Simulation summary

Q: What does PET-MAD-S 1.6 (machine-learned potential) give for KHgCl₃ (potassium mercury chloride) in Pm3̄m?
A: The unit-cell volume is 146.1 Å³ and the number of atoms in the cell is 5.

Q: What does PET-OMAD-S (machine-learned potential) give for GeN₈Si₂Sn₃ in C2?
A: The unit-cell volume (28 atoms) is 348.0 Å³ and the volume per atom is 12.43 Å³.

Q: What does SevenNet-l3i5 (machine-learned potential) give for Ba₂CoZnN (barium cobalt zinc nitride) in P4/mmm?
A: The unit-cell volume is 124.6 Å³ and the number of atoms in the cell is 5.

Q: What does PBE give for GeO₆Si₂ in C222?
A: The unit-cell volume (Z = 2) is 268.1 Å³.